compound & space group & system & method & remark & result \\
\hline
Ga1 In3 Sb4 & I$\bar{4}$2m, #121 & ε_[110] = -2%, uniaxial & HSEsol & - & computed electronic band gap 0.17 eV \\
PuICl2 & Cmcm & - & r²SCAN+rVV10 & - & energy above the convex hull 12 meV atom⁻¹; cohesive energy 4.08 eV per atom; density ρ 6.75 g/cc; ΔE$_{f}$ with SOC -2.093 eV per atom \\
C$_{8}$H$_{8}$O$_{4}$Zn & P$\bar{1}$, #2 & hole transport & HSE06 + SOC & The holes are so heavy that they may hop rather than move in bands, which the calculation assumes & (PF/τ)_max (300 K) 5.7 ×10¹⁰ W/(m K² s); (PF/τ)_max (600 K) 6.1 ×10¹⁰ W/(m K² s); (PF/τ)_max (900 K) 5.3 ×10¹⁰ W/(m K² s) \\
Cl4 K1 Mg1 Na1 & P2$_{1}$/m, #11 & - & r²SCAN+rVV10 & - & energy above the convex hull 81 meV atom⁻¹; cohesive energy 3.47 eV per atom; density ρ 2.04 g/cc \\
KAg5S3 & P-62c & interstitial H & DD-RSH-CAM & further charges may be stable & E(-1/+1) - E$_{VBM}$ 1.71 eV; E$_{CBM}$ - E(-1/+1) 0.10 eV \\
tristrontium aluminate & I4/mmm, #139 & - & ensemble Monte Carlo (on r²SCAN's valleys corrected by HSE06) & still rising where the simulation ends & maximum of the electron velocity–field curve 1.33 10⁷ cm/s \\
iron antimonate & I4$_{1}$md, #109 & temperature: 300 & Boltzmann equation in PET-OMat, on a structure that the potential relaxed and DFT didn't & - & coherence fraction κ$_{C}$/κ$_{L}$ at 300 K (MLIP, BTE) 3.05 %; fractional four-phonon scattering rate Γ$_{4}$/Γ$_{tot}$ of heat-carrying phonons at 300 K from the Boltzmann transport equation (BTE) using an ML interatomic potential 3.2 %; phonon MFP at 50% of cumulative κ$_{L}$ at 300 K from the Boltzmann transport equation with an MLIP 64.0 nm; lattice thermal conductivity along the a axis at 300 K from the Boltzmann transport equation with a machine learning interatomic potential 17.59 W/m-K; lattice thermal conductivity along the b axis at 300 K from the Boltzmann transport equation with a machine-learning potential 17.59 W/m-K; κ$_{L}$ along c at 300 K (MLIP-BTE) 24.93 W/m-K \\
Na2CeUSe4 & P2/m & - & r²SCAN+rVV10 shifted to the HSE06 gap & - & index of refraction at 589 nm along a principal axis tilted 3° from a 2.04; refractive index at 589 nm in a direction 3° from the b axis 2.23; n(589 nm, E ⊥ ab) 2.35 \\
silica & I$\bar{4}$, #82 & - & PBEsol & - & min. optical phonon freq. at Γ (imag. as negative) 12.17 1/cm \\
Au4 Ca1 Mg1 Sc2 & R$\bar{3}$m, #166 & - & r2SCAN & - & unscreened intraband plasma energy 4.31 eV; lowest bare plasma energy over all polarisations 4.25 eV; energy of the lowest plasmon mode 11.58 eV; plasmonic figure of merit −ε′/ε″ at 633 nm 0.47; percentage of solar radiation absorbed by an opaque slab 34 %; visible light transmission (VLT) through a 10 nm film 40 % \\
Ba1 Ca3 Ge8 & R32, #155 & ε_[0001] = -3%, uniaxial & LDA & - & mean atomic volume 23.2 A^3/atom \\
Al1 Ge4 K2 Mn3 & P4/nmm, #129 & - & r2SCAN & - & density ρ 4.42 g/cc; energy above the convex hull of competing phases 106 meV atom⁻¹; cohesive energy 3.19 eV per atom; density of states at the Fermi energy 0.35 per eV per atom \\
lanthanum oxyselenide & P$\bar{3}$m1, #164 & - & r²SCAN+rVV10 & - & work of adhesion to Ag(001) (r2SCAN+rVV10) 0.81 J/m2; interfacial energy γ with the silver (001) surface calculated using r2SCAN+rVV10 1.19 J/m2; r2SCAN+rVV10 wetting ratio with Ag(001) 0.32 \\
SrAgCuGe2 & I-4m2 & - & r2SCAN & - & ρλ along the c-axis 10.83 10⁻¹⁶ Ω m² \\
Al4 Ni1 Rh1 Ti2 & Imm2, #44 & - & r2SCAN & - & formation enthalpy -0.57 eV per atom \\
Ag1 Cu1 O2 & C2/m, #12 & - & PBEsol & doubtful & direction-averaged ω$_{p}$ 2.098 eV \\